{"formula": "Ca3Zn2Ge4", "sg": "C2/m", "xc": "DFT-r2SCAN", "C46 [GPa]": -4.3}
{"formula": "Sc3AuC2", "sg": "P63/mmc", "xc": "DFT-r2SCAN", "C11 [GPa]": 213, "C12 [GPa]": 75.1, "C13 [GPa]": 65.2, "C33 [GPa]": 185, "C44 [GPa]": 48.8}
{"formula": "SrGa2S4", "sg": "Fddd, No. 70", "xc": "DFT-r2SCAN", "C11 [GPa]": 104, "C12 [GPa]": 22.0, "C13 [GPa]": 25.1, "C22 [GPa]": 88.9, "C23 [GPa]": 23.9, "C33 [GPa]": 59.0}
{"formula": "Y8P3Te3Se", "sg": "R-3m", "xc": "r²SCAN+rVV10", "C11 [GPa]": 136, "C12 [GPa]": 35.8, "C13 [GPa]": 51.1, "C33 [GPa]": 109, "C44 [GPa]": 57.3, "C14 [GPa]": -20.9}
{"formula": "NiPd6Zn", "sg": "P4/mmm, No. 123", "xc": "DFT-r2SCAN", "C11 [GPa]": 212, "C12 [GPa]": 157, "C13 [GPa]": 160, "C33 [GPa]": 209, "C44 [GPa]": 77.5, "C66 [GPa]": 72.1}
{"formula": "MoPt2Zn", "sg": "P4/mmm, No. 123", "xc": "DFT-r2SCAN", "C11 [GPa]": 433, "C12 [GPa]": 75.6, "C13 [GPa]": 186, "C33 [GPa]": 304, "C44 [GPa]": 111, "C66 [GPa]": 85.5}
{"formula": "Zr2O(AsO4)2", "sg": "C2/m, No. 12", "xc": "DFT-r2SCAN", "C46 [GPa]": -0.2}
{"formula": "double perovskite Sr2HoNbO6", "xc": "DFT-r2SCAN", "C44 [GPa]": 83.1, "C55 [GPa]": 75.2, "C66 [GPa]": 89.6, "C15 [GPa]": -1.1, "C25 [GPa]": 6.1, "C35 [GPa]": -7.4}